First-principles data

[PBE] Y2Sc4AlN7 (Imm2): volume of the conventional unit cell = 340.0 Å³, number of formula units Z = 2
[vdW-DF-cx] TiIrSi (P-6m2): volume of the conventional unit cell (Z = 1) = 42.95 Å³
[r2SCAN] CaLaPt (Pnma): volume of the conventional unit cell = 337.0 Å³, number of atoms in the cell = 12
[rMS-RPBEl] ScAg3As2O8 (C2/m): volume of the conventional unit cell = 403.8 Å³, number of atoms in the cell = 28